Task: estimate the r2SCAN+U shifted to the HSE06 gap result for Co₇H₄O₂₄P₆ (P-1, #2).
Answer: long-wavelength index of refraction 1.71, ε∞ 2.92, refractive index n (λ = 589 nm) 1.73, birefringence in the long-wavelength limit 0.037, optical anisotropy Δn (589 nm) 0.039 and Abbe number (νd) 58

Task: estimate the PBEsol + SOC result for LaRhSn (P-62m).
Answer: superconducting Tc (mu* = 0.10) 4.7 K and superconducting Tc (mu* = 0.16) 2.5 K

Task: estimate the r2SCAN result for CaIn₂Sn₆ (C2/m, #12).
Answer: total DOS at the Fermi energy calculated with SOC 0.44 per eV per atom

Q: What does PBEsol+U give for LaGd2SnO (P4/mmm) (remark: not the ground state)?
A: The D(E) averaged from about 0.2 eV below to about 0.2 eV above EF is 0.801 states/eV per atom, the spin polarization near the Fermi level is 18.71 % and the largest on-site spin moment is 7.031 μ_B.

Q: What does r2SCAN give for PtGa (Pnma)?
A: The V/N is 16.7 Å3/atom.

Task: estimate the r2SCAN result for the 119Sn Mössbauer spectrum of GaSnY₂ (Amm2, #38).
Answer: Sn Mössbauer shift δ (w.r.t. CaSnO₃ or SnO₂) 1.78 mm/s, Sn quadrupole splitting 0.81 mm/s, electric field gradient Vzz at Sn -9.60 ×10²¹ V/m² and EFG asymmetry parameter η at the Sn site 0.34

Q: What does HSE06 give for Br₄NaTi (P2/m, #10)?
A: The calculated minimum direct band gap is 2.86 eV.

Q: What does LAK give for AuPd (I4₁/amd, #141) (lattice parameters set to PtPd values)?
A: The D(E) averaged from about 0.2 eV below to about 0.2 eV above EF is 0.445 states/eV per atom.

Q: What does r2SCAN with the coupling to phonons give for B₈Ta₃ (Fmmm, #69)?
A: The γ (r2SCAN) is 5.46 mJ/(mol K²).

Task: estimate the r2SCAN+rVV10 result for As₂Hg (P-3m1, #164) (non-spin-polarized).
Answer: calculated band gap Eg 0.23 eV

Q: What does HSE06 give for Ga₂AsP(100) [zincblende (110)]/cubic ZnS(110) (remark: not checked against measurements)?
A: The barrier height for holes going from Ga₂AsP to ZnS is 1.44 eV and the barrier height for electrons going from ZnS to Ga₂AsP is -0.20 eV.

Q: What does r2SCAN+rVV10 give for Hg₂Te₃Zn (Cc, #9) (T = 300 K)?
A: The size of cubic forces relative to harmonic forces in per cent for classical thermal motion is 25, the percent 4-phonon contribution to τ⁻¹ of heat-carrying phonons is 34 and the coherence contribution to lattice thermal conductivity in percent is 16.